DFT results

orthorhombic InIr$_{3}$Ba$_{3}$ (Cmcm, No. 63); r2SCAN meta-GGA; partial DOS of Ba 5d states at E$_{F}$ per eV and Ba atom 0.28; partial DOS of Ir 5d states at E$_{F}$ per eV and Ir atom 0.70; partial DOS of In 5s states at E$_{F}$ per eV and In atom 0.033; partial DOS of In 5p states at E$_{F}$ per eV and In atom 0.28
Ag2In2Te3S (C2), In vacancy, in the growth that favours it most; r2SCAN+rVV10 with HSE06 band edges (remark: further charges may be stable); energy of formation for net charge +1 with the electron chemical potential at the VBM 1.82 eV; energy of formation for net charge 0 with the electron chemical potential at the VBM 2.00 eV; energy of formation for net charge -1 with the electron chemical potential at the VBM 2.16 eV; energy of formation for net charge -2 with the electron chemical potential at the VBM 3.15 eV; energy of formation for net charge -3 with the electron chemical potential at the VBM 3.96 eV
monoclinic Al$_{2}$Mo$_{3}$Ge$_{4}$ (C2, No. 5); r2SCAN meta-GGA; partial DOS of Mo 4d states at E$_{F}$ per eV and Mo atom 1.27; partial DOS of Al 3p states at E$_{F}$ per eV and Al atom 0.11; partial DOS of Ge 4s states at E$_{F}$ per eV and Ge atom 0.019; partial DOS of Ge 4p states at E$_{F}$ per eV and Ge atom 0.099
tetragonal Au$_{5}$MgTe (P4/mmm, No. 123); r2SCAN meta-GGA; gold 5d occupation number per atom 9.7; occupied Au 5d band center relative to the Fermi level -4.53 eV; tellurium 5s occupation number per atom 1.9; occupied Te 5s band center relative to the Fermi level -11.55 eV; tellurium 5p occupation number per atom 4.4; occupied Te 5p band center relative to the Fermi level -3.43 eV
hexagonal Ga$_{2}$Au$_{2}$ZrLa (P-6m2, No. 187); r2SCAN meta-GGA; R(450 nm) 48 %; R(550 nm) 50 %; R(633 nm) 47 %; R(650 nm) 47 %
hexagonal InIrY (P-62m, No. 189); r2SCAN meta-GGA; bulk modulus B 119 GPa
Ag2GeTe2S (Cmc21), (100) surface; r2SCAN+rVV10; γ$_{surf}$ 0.22 J/m2
triclinic C$_{12}$H$_{12}$N$_{2}$Te$_{2}$ (P-1, No. 2); r2SCAN+D3(BJ) (remark: doubtful: the cell may not be fully relaxed); electron effective mass m* 1.21 m_0
non-crystalline SiBAlO$_{x}$N$_{y}$ (Si:B:Al = 57:33:10, O:N = 84:16); r2SCAN+rVV10 (remark: a learned potential made the glass; the cells have voids); mean Born effective charge of aluminum 2.64 e; mean Born effective charge of boron 2.12 e; mean Born effective charge of nitrogen -1.91 e; mean Born effective charge of oxygen -1.62 e; mean Born effective charge of silicon 3.15 e
orthorhombic SnFeBa (Pmma, No. 51); r2SCAN meta-GGA; ΔH$_{f}$ -0.49 eV/atom
orthorhombic AlZn$_{2}$Au$_{2}$ (Cmc2$_{1}$, No. 36); r2SCAN meta-GGA; R(450 nm) 64 %; R(550 nm) 63 %; R(633 nm) 66 %; R(650 nm) 68 %
SrGaO(BO3) (Pccn); r2SCAN meta-GGA; Pugh's ductility index (B/G) 2.75; P-wave velocity V$_{P}$ 5.30 km/s; sound velocity v$_{T}$ (shear mode) 2.62 km/s; Debye sound velocity v$_{D}$ 2.94 km/s; Debye characteristic temperature 361 K; minimum lattice thermal conductivity κ$_{min}$ 1.0 W m-1 K-1
V3Ir7 (C2/m); r2SCAN meta-GGA; R(450 nm) 68 %; R(550 nm) 66 %; R(633 nm) 66 %; R(650 nm) 66 %
monoclinic C$_{2}$H$_{5}$BrN$_{6}$PbS (P2$_{1}$/c, No. 14); r2SCAN+rVV10; Pb-site V$_{zz}$ -16.0 ×10²¹ V/m²; η of the EFG at Pb 0.60; S-site V$_{zz}$ 20.8 ×10²¹ V/m²; η of the EFG at S 0.51; size of the S NMR quadrupolar coupling C$_{Q}$ 34.9 MHz; highest pure quadrupole resonance frequency of sulfur 18.2 MHz
Rb2TlPa3Se8 (Cm); r2SCAN+rVV10; protactinium 5f occupation number per atom 1.7; occupied Pa 5f band center relative to the Fermi level -1.50 eV; selenium 4p occupation number per atom 4.5; occupied Se 4p band center relative to the Fermi level -2.91 eV
rosiaite-type NiSb$_{2}$O$_{6}$ (P-31m, No. 162); HSE06 hybrid DFT (remark: doubtful: it includes the strain energy of another functional's geometry); ΔH$_{f}$ -1.41 eV/atom
K4OBr2 (I4/mmm); r2SCAN with spin–orbit coupling; S$_{undoped}$(900 K) -484 μV K⁻¹
orthorhombic CuLaBaTe$_{2}$Se (Cmcm, No. 63); r2SCAN with spin–orbit coupling; VB spin splitting 0.00 meV; spin-splitting coefficient α$_{VB}$ 0.00 eV Å; spin splitting of the conduction band 0.00 meV; conduction-band spin-splitting coefficient α 0.00 eV Å
tetragonal Pd$_{9}$MnV$_{2}$ (P4/mmm, No. 123); r2SCAN meta-GGA; magnetic moment per atom 0.00 μB/atom
monoclinic NiFe$_{3}$ (P2/m, No. 10); r2SCAN meta-GGA; elastic tensor component C$_{44}$ 95.5 GPa; elastic tensor component C$_{55}$ 69.8 GPa; elastic tensor component C$_{66}$ 66.3 GPa; elastic tensor component C$_{15}$ 0.2 GPa; elastic tensor component C$_{25}$ -23.4 GPa; elastic tensor component C$_{35}$ 30.2 GPa
cubic IrMg$_{3}$Sr (Pm-3m, No. 221); r2SCAN meta-GGA; Drude plasma frequency 4.75 eV; root-mean-square Fermi velocity 6.88 ×10⁵ m/s; λ × ρ$_{0}$ 16.5 ×10⁻¹⁶ Ω m²
orthorhombic WScB$_{4}$ (Immm, No. 71); r2SCAN meta-GGA; Re(ε) at 633 nm 3.1; imaginary part of the dielectric function at 633 nm 17
rhombohedral ordered Y$_{2}$Sn$_{0.75}$Ge$_{0.25}$Te (R-3m, No. 166); HSE06 hybrid DFT; theoretical E$_{gap}$ with SO coupling 0.00 eV
orthorhombic Cu$_{3}$IrRh$_{2}$ (Amm2, No. 38); r2SCAN+SOC; mean atomic volume 12.9 Å^3/atom